First-principles data

| crystal | space group | case | theory | moment within spheres of topmost atoms (Cu) [μB] |
|---|---|---|---|---|
| Cu₃Mo₂O₉ (121) | P1̄ | outermost layer a half-occupied layer of O, subsurface Cu | r2SCAN meta-GGA | 0.57 |